{"formula": "SiSn2", "sg": "Imma", "xc": "r2SCAN", "unit cell volume [Å³]": 353.2, "number of formula units Z": 4}
{"formula": "AlGaSr2", "sg": "R3m", "xc": "HSE06+D3(BJ)", "unit cell volume (hexagonal axes) [Å³]": 403.4, "number of formula units Z": 3}